Simulation summary

Q: What does r2SCAN+U give for MnZn2SbO6 [P2_1/m]?
A: The effective mass of electrons along the crystallographic b axis is 0.79 m_0 and the electron effective mass along a is 3.2 m_0.

Q: What does r2SCAN+rVV10 give for Fr2SeBr4Cl2 [I4/mmm]?
A: The me* (∥ ab) is 0.42 m_0 and the electron effective mass along the c axis is 0.93 m_0.

Q: What does r2SCAN+rVV10 give for Ba4TeSe3 [I4/mmm]?
A: The me* (∥ ab) is 0.37 m_0 and the electron effective mass along the c axis is 0.54 m_0.

Q: What does r2SCAN+rVV10 give for KNaSnS3 [Cmcm]?
A: The electron effective mass along a is 0.21 m_0, the electron effective mass along the c axis is 0.64 m_0 and the effective mass of electrons along the crystallographic b axis is 0.84 m_0.

Task: estimate the DFT-r2SCAN result for FeSeS [P2_1/c].
Answer: effective mass of electrons along the crystallographic b axis 1.3 m_0, electron effective mass along [10−1] 1.7 m_0 and electron effective mass along [101] 2.6 m_0

Q: What does r2SCAN+rVV10 give for lithium platinum iodide (Li2PtI6) [R-3]?
A: The me* (∥ ab) is 1.4 m_0 and the electron effective mass along the c axis is 1.5 m_0.

Q: What does DFT-r2SCAN give for CuMo2SbO8 [C2/c]?
A: The electron effective mass along a direction 3° from [001] is 1.1 m_0, the effective mass of electrons along the crystallographic b axis is 2.5 m_0 and the CB effective mass me* at 3° from the a* direction is 17 m_0.

Task: estimate the r2SCAN+rVV10 result for RbK2GeSe3 [C2/m].
Answer: electron effective mass along a direction 14° from [001] 0.52 m_0, effective mass of electrons along the crystallographic b axis 0.84 m_0 and CB effective mass me* at 14° from the a* direction 0.90 m_0

Q: What does r2SCAN+rVV10 give for PbIBr [P3m1]?
A: The me* (∥ ab) is 0.31 m_0 and the electron effective mass along the c axis is 1.3 m_0.

Task: estimate the r2SCAN+rVV10 result for SiNCl [Pca2_1].
Answer: electron effective mass along the c axis 0.54 m_0, effective mass of electrons along the crystallographic b axis 0.80 m_0 and electron effective mass along a 1.4 m_0

Task: estimate the DFT-r2SCAN result for K3NaRu2O8 [C2/c].
Answer: electron effective mass along a direction 7° from [001] 26 m_0 and effective mass of electrons along the crystallographic b axis 34 m_0

Task: estimate the r2SCAN+rVV10 result for Li2PbOsCl8 [P-1].
Answer: electron effective mass along the c axis 4.2 m_0 and conduction-band effective mass 22° off the ac-plane normal 44 m_0

Task: estimate the r2SCAN+rVV10 result for RbH3S2 [P-1].
Answer: electron effective mass at 22° from [111] 0.29 m_0, electron effective mass at 19° from [1−1−1] 0.44 m_0 and electron effective mass at 12° from [11−1] 0.48 m_0

Task: estimate the r2SCAN+U+rVV10 result for potassium thallium manganese bromide (K2TlMnBr6) [P-1].
Answer: effective mass of electrons along the crystallographic b axis 0.95 m_0 and electron effective mass along a 1.4 m_0

Task: estimate the DFT-r2SCAN result for Na4InRh3O8 [R-3m].
Answer: me* (∥ ab) 0.95 m_0 and electron effective mass along the c axis 1.1 m_0

Task: estimate the r2SCAN+U result for potassium copper cobalt chloride (K2CuCoCl6) [P-1].
Answer: effective mass of electrons at an angle of 3° to the crystallographic a axis 1.3 m_0 and effective mass of electrons at an angle of 3° to the crystallographic b axis 1.7 m_0